Calculated properties

* In4AlNSb4 in R3m: PBEsol minimum optical phonon frequency ω_min at the Γ point (imaginary modes negative) -214.1 cm^-1